Computed values

| Crystal | Space group | Theory | Result |
|---|---|---|---|
| ordered TiTa₀.₅Nb₀.₅ | P4/mmm, No. 123 | r2SCAN | resistivity times mean free path along worst axis 7.47 ×10⁻¹⁶ Ω m² |
| tantalum ruthenium boride (Ta₃Ru₅B₂) | P4/mbm, No. 127 | r2SCAN | resistivity times mean free path along worst axis 249 ×10⁻¹⁶ Ω m² |
| Hf₄Ni₃Rh intermetallic | Pmm2, No. 25 | r2SCAN | resistivity times mean free path along worst axis 15.5 ×10⁻¹⁶ Ω m² |
| CoCuP | P4/nmm | r2SCAN | resistivity times mean free path along worst axis 14.4 ×10⁻¹⁶ Ω m²; spin polarisation of current 26 % |
| ZrPd6Zn5 | Cmmm | r2SCAN | resistivity times mean free path along worst axis 39.6 ×10⁻¹⁶ Ω m² |
| calcium indium antimonide (CaIn₂Sb₂) | P6₃/mmc, No. 194 | r2SCAN+rVV10 | resistivity times mean free path along worst axis 477 ×10⁻¹⁶ Ω m² |
| Rh₂Bi₃ intermetallic | R3̄c, No. 167 | r2SCAN | resistivity times mean free path along worst axis 34.3 ×10⁻¹⁶ Ω m² |
| La₄IrPtAg₂ intermetallic | P2/m, No. 10 | r2SCAN | resistivity times mean free path along worst axis 24.9 ×10⁻¹⁶ Ω m² |
| TiCrNi14 | P4/mmm | r2SCAN | resistivity times mean free path along worst axis 15.9 ×10⁻¹⁶ Ω m²; spin polarisation of current 18 % |
| zirconium iron cobalt phosphide (ZrFeCoP₂) | I4̄m2, No. 119 | r2SCAN | resistivity times mean free path along worst axis 17.2 ×10⁻¹⁶ Ω m² |
| LaPtAuCd₂ intermetallic | I4mm, No. 107 | r2SCAN | resistivity times mean free path along worst axis 16.0 ×10⁻¹⁶ Ω m² |
| Sc₂Ir₃Al intermetallic | P6₃/mmc, No. 194 | r2SCAN | resistivity times mean free path along worst axis 25.7 ×10⁻¹⁶ Ω m² |
| Pd₂PtZn₄ intermetallic | Cmmm, No. 65 | r2SCAN | resistivity times mean free path along worst axis 22.8 ×10⁻¹⁶ Ω m² |
| La6Rh2IrTe3 | C2/m | r2SCAN+rVV10 | resistivity times mean free path along worst axis 23.3 ×10⁻¹⁶ Ω m² |
| La2CoCuN | P4/mmm | r2SCAN | resistivity times mean free path along worst axis 22.4 ×10⁻¹⁶ Ω m² |
| NbVW intermetallic | Imma, No. 74 | r2SCAN | resistivity times mean free path along worst axis 15.4 ×10⁻¹⁶ Ω m² |
| V4NiPt5 | P4/mmm | r2SCAN | resistivity times mean free path along worst axis 22.5 ×10⁻¹⁶ Ω m²; spin polarisation of current 6 % |
| La₈Sn₃Bi₃ intermetallic | C2, No. 5 | r2SCAN+rVV10 | resistivity times mean free path along worst axis 53.2 ×10⁻¹⁶ Ω m²; spin polarisation of current 61 % |
| La₃RhAl intermetallic | C2/m, No. 12 | r2SCAN | resistivity times mean free path along worst axis 30.8 ×10⁻¹⁶ Ω m² |
| LaAgIn intermetallic | P6̄2m, No. 189 | r2SCAN | resistivity times mean free path along worst axis 37.2 ×10⁻¹⁶ Ω m² |
| ZrCu₄ZnAl₂ intermetallic | R3̄m, No. 166 | r2SCAN | resistivity times mean free path along worst axis 14.6 ×10⁻¹⁶ Ω m² |
| strontium bismuth antimonide (Sr₂BiSb₂) | Immm, No. 71 | r2SCAN+rVV10 | resistivity times mean free path along worst axis 168 ×10⁻¹⁶ Ω m² |
| FeCu₃Al₄ intermetallic | P4/mmm, No. 123 | r2SCAN | resistivity times mean free path along worst axis 51.1 ×10⁻¹⁶ Ω m² |
| Ag₂AuSiTe₄ | I4̄2m, No. 121 | r2SCAN+rVV10 | resistivity times mean free path along worst axis 32.4 ×10⁻¹⁶ Ω m² |
| TaFeB2 | Pnma | r2SCAN | resistivity times mean free path along worst axis 38.5 ×10⁻¹⁶ Ω m² |
| PPd₂SiYb | I4mm, No. 107 | r2SCAN | resistivity times mean free path along worst axis 15.6 ×10⁻¹⁶ Ω m² |
| CuGeSi₂Sr₂ | Fmmm, No. 69 | r2SCAN | resistivity times mean free path along worst axis 133 ×10⁻¹⁶ Ω m² |
| hafnium tantalum silicide (Hf₂Ta₃Si₄) | P2₁/c, No. 14 | r2SCAN | resistivity times mean free path along worst axis 28.2 ×10⁻¹⁶ Ω m² |
| lanthanum yttrium magnesium oxide (La₂YMgO) | P4/mmm, No. 123 | r2SCAN+rVV10 | resistivity times mean free path along worst axis 14.6 ×10⁻¹⁶ Ω m² |
| barium gold zinc germanide (Ba₂Au₄Zn₃Ge) | P4̄m2, No. 115 | r2SCAN | resistivity times mean free path along worst axis 52.8 ×10⁻¹⁶ Ω m² |
| La₃NiRu intermetallic | Pmmn, No. 59 | r2SCAN | resistivity times mean free path along worst axis 34.4 ×10⁻¹⁶ Ω m²; spin polarisation of current 21 % |
| Sc8Ni2Ir | C2/m | r2SCAN | resistivity times mean free path along worst axis 51.8 ×10⁻¹⁶ Ω m² |